Computed values

According to r2SCAN+rVV10, amorphous (TiO<sub>2</sub>)<sub>0.857</sub>(Ta<sub>2</sub>O<sub>5</sub>)<sub>0.143</sub> (remark: a learned potential made the glass) has a density ρ of 5.083 g/cm³, a Young's modulus E of 107.505 GPa, an avg. CN of cations of 5.573, an average nearest-neighbor bond length of 1.938 Å and a formation energy of -3.208 eV atom⁻¹.
At the PBEsol level, Cs<sub>4</sub>Na<sub>2</sub>SbP (P-6m2) shows a density ρ of 3.784 g/cm³, an average nearest-neighbor distance of 3.467 Å, an a-axis length of 5.525 Å, a lattice constant c of 12.12 Å and a mean Na-site bond distance (CN = 3) of 3.190 Å.